Calculated properties

According to HSE, orthorhombic Br7 Cs3 Hg2 (space group Cmmm, No. 65) has a theoretical smallest direct band-gap energy Eg,dir of 1.68 eV, a theoretical fundamental gap including spin–orbit effects of 0.66 eV and a theoretical SOC-corrected minimum direct gap of 1.55 eV.
According to r²SCAN, orthorhombic Cu1 Ge2 La1 (space group Cmcm, No. 63) has a bulk modulus B0 of 88 GPa.
According to r²SCAN, In on Ga's site next to S on O's site in β-Ga2O3 (space group C2/m) (remark: In_Ga–S_O(+4) may not be converged) has a metastable ε(3+/4+) − Ev of 0.64 eV.
At the r²SCAN level, a neutral vacancy in alpha-zirconium (space group P6_3/mmc, No. 194) (Zr-rich) shows an energy of formation with atoms fixed at their unrelaxed positions of 2.37 eV and a net magnetic moment change Δμ of 0.0 μ_B.